Simulation summary

At the SevenNet-0 (machine-learned potential) level, Pd4AuSn (C2/m) (+1.5% uniaxial strain along [001], other dimensions held) shows a lowest optical phonon frequency at Γ (imaginary shown as negative) of 63.57 cm⁻¹.
According to SevenNet-l3i5 (machine-learned potential), tetragonal YCuTl5 (P4/mmm) (constrained to the YCuIn5 lattice) has a lowest optical phonon frequency at Γ (imaginary shown as negative) of 39.85 cm⁻¹.
At the r2SCAN meta-GGA level, tetragonal Ta8Au (I4/mmm) shows a lowest optical phonon frequency at Γ (imaginary shown as negative) of 83.60 cm⁻¹.
At the r2SCAN meta-GGA level, In3GaAs3Sb (Pmm2) shows a lowest optical phonon frequency at Γ (imaginary shown as negative) of 42.52 cm⁻¹.